Formula & Symmetry & Method & Remark & Result \\
\hline
C13H14Cl2SiZr & P-1, #2 & r2SCAN+rVV10 & - & calculated band gap 2.93 eV \\
KCuSe & P63/mmc, #194 & strained cells' levels (r2SCAN, without spin-orbit coupling) & - & holes' deformation potential 3.5 eV \\
Cu3Nb2O8 & P-1, #2 & r2SCAN shifted to the HSE06 gap & - & refractive index at 589 nm (at 31° from c) 2.10; refractive index at 589 nm (at 57° from b) 2.30; refractive index at 589 nm (at 33° from b) 2.34 \\
Y6Pt2Al & Immm, #71 & r²SCAN & metallic, and in good metals electrons carry most of the heat & bulk over shear modulus 2.28; longitudinal sound speed 3.98 km/s; transverse sound speed 2.09 km/s; mean sound speed 2.34 km/s; Debye temperature 234 K; minimum lattice thermal conductivity 0.51 W/(m K) \\